a GaAs (110)/Bi2MgO6 (110) stack was studied in r2SCAN+rVV10, where its work of separation equals 1.99 J/m², its shortest distance across equals 1.74 Å and its interface dipole equals -1.98 eV.
a V2AlC (0001)/BaSe (100) stack was studied in r2SCAN+rVV10 (remark: this method failed a lab check: work of separation), where its work of separation equals 1.36 J/m².
Within r2SCAN+rVV10, a TaN (10-11) (P-6m2)/BaSe3 (100) stack, coincidence cell 4 (remark: this method failed a lab check: work of separation) is found to have a work of separation of 3.41 J/m².
an Au (110)/MgSiAs2 (101) stack was studied in r2SCAN+rVV10 (remark: this method failed a lab check: work of separation), where its work of separation equals 1.72 J/m².